Calculated properties

We ran r²SCAN on the La-Ag-Bi compound La₃Ag₃Bi₄ in I4̄3d and found that its magnetic moment is 0.00 μB per formula unit.